Formula & Space group & Theory & Result \\
\hline
cubic GeTa$_3$ & Pm$\bar{3}$m, cubic & PET-OMat-S (machine-learned potential) & volume of the unit cell 69.46 Å³; number of formula units Z 1 \\
trigonal HgP$_2$Sn$_2$Yb & P$\bar{3}$m1, trigonal & r²SCAN+rVV10 & volume of the unit cell (6 atoms) 145.6 Å³ \\
monoclinic AgS$_4$Tl$_2$V & C2/c, monoclinic & r²SCAN+rVV10 & volume of the unit cell 804.8 Å³; number of formula units Z 4 \\
monoclinic Au$_2$Si$_3$Sr$_2$Zn$_3$ & C2, monoclinic & LDA & volume of the unit cell (20 atoms) 379.0 Å³ \\
rhombohedral K$_3$Pt$_{10}$Si$_5$ & R32, rhombohedral & r²SCAN & volume of the unit cell (hexagonal axes, Z = 3) 966.6 Å³ \\
Zr2CoPtCu2Sn2 & P-4m2 & GGA-PBEsol & volume of the unit cell (8 atoms) 129.6 Å³ \\
HP2-silicon disulfide & P2$_1$/c, monoclinic & GGA-PBEsol & volume of the unit cell (36 atoms) 791.6 Å³; volume per atom 21.99 Å³ \\
cubic PbSn & Pm$\bar{3}$m, cubic & GGA-PBEsol & volume of the unit cell (Z = 1) 55.65 Å³; volume per atom 27.82 Å³ \\
γ-indium monoselenide & - & CHGNet 0.3.0+D3(BJ) (machine-learned potential) & volume of the unit cell (hexagonal axes, Z = 6) 349.3 Å³ \\
hexagonal LiMgSb & P6$_3$mc, hexagonal & r²SCAN & volume of the unit cell (Z = 2) 146.3 Å³ \\
rhombohedral GeSi$_2$Sn & R3m, rhombohedral & SevenNet-0 (machine-learned potential) & volume of the unit cell (hexagonal axes) 293.0 Å³; number of atoms in the cell 12; volume per atom 24.41 Å³ \\
cubic rhodium & Fm$\bar{3}$m, cubic & revTPSS & volume of the unit cell (4 atoms) 54.12 Å³ \\
L12 Ag$_3$Au & - & EAM (force field) & volume of the unit cell 67.25 Å³; number of formula units Z 1; volume per atom 16.81 Å³ \\
orthorhombic Au$_4$Ga$_4$Y$_3$ & Immm, orthorhombic & r²SCAN & volume of the unit cell 446.8 Å³; number of formula units Z 2; volume per atom 20.31 Å³ \\
rhombohedral KNpTe$_2$ & R$\bar{3}$m, rhombohedral & r²SCAN+rVV10 & volume of the unit cell (hexagonal axes, Z = 3) 441.7 Å³; volume per atom 36.81 Å³ \\
Ge2BO3Br & P321 & r²SCAN & volume of the unit cell (Z = 1) 117.9 Å³ \\